Sr6GaSi2 [Immm] was studied in r2SCAN meta-GGA, where its states at the Fermi level per eV per atom of its element (Sr 4d) equals 0.52, its states at the Fermi level per eV per atom of its element (Ga 4s) equals 0.021, its states at the Fermi level per eV per atom of its element (Ga 4p) equals 0.84 and its states at the Fermi level per eV per atom of its element (Si 3p) equals 0.69.

ScZrGa4 [Imm2] was studied in r2SCAN meta-GGA, where its states at the Fermi level per eV per atom of its element (Sc 3d) equals 0.69, its states at the Fermi level per eV per atom of its element (Zr 4d) equals 0.71, its states at the Fermi level per eV per atom of its element (Ga 4s) equals 0.025 and its states at the Fermi level per eV per atom of its element (Ga 4p) equals 0.16.

Ag3Au2Zn9 [C2/m] was studied in r2SCAN meta-GGA, where its states at the Fermi level per eV per atom of its element (Ag 4d) equals 0.036, its states at the Fermi level per eV per atom of its element (Au 5d) equals 0.054 and its states at the Fermi level per eV per atom of its element (Zn 3d) equals 0.005.

Within r2SCAN meta-GGA, La4Rh7Sb6 [Im-3m] is found to have a states at the Fermi level per eV per atom of its element (La 5d) of 0.47, a states at the Fermi level per eV per atom of its element (La 4f) of 0.035, a states at the Fermi level per eV per atom of its element (Rh 4d) of 0.77, a states at the Fermi level per eV per atom of its element (Sb 5s) of 0.044 and a states at the Fermi level per eV per atom of its element (Sb 5p) of 0.32.

Y4Co3C5 [C2/m] was studied in r2SCAN meta-GGA, where its states at the Fermi level per eV per atom of its element (Y 4d) equals 0.45, its states at the Fermi level per eV per atom of its element (Co 3d) equals 0.42 and its states at the Fermi level per eV per atom of its element (C 2p) equals 0.11.

Within r2SCAN meta-GGA, BaPd5Si3 [Cmcm] is found to have a states at the Fermi level per eV per atom of its element (Ba 5d) of 0.37, a states at the Fermi level per eV per atom of its element (Pd 4d) of 0.22 and a states at the Fermi level per eV per atom of its element (Si 3p) of 0.44.

Within r2SCAN meta-GGA, BaRh12Si6 [R-3m] is found to have a states at the Fermi level per eV per atom of its element (Ba 5d) of 0.19, a states at the Fermi level per eV per atom of its element (Rh 4d) of 0.67 and a states at the Fermi level per eV per atom of its element (Si 3p) of 0.099.

FePtCu [P21/m] was studied in r2SCAN meta-GGA, where its states at the Fermi level per eV per atom of its element (Fe 3d) equals 0.62, its states at the Fermi level per eV per atom of its element (Pt 5d) equals 0.32 and its states at the Fermi level per eV per atom of its element (Cu 3d) equals 0.10.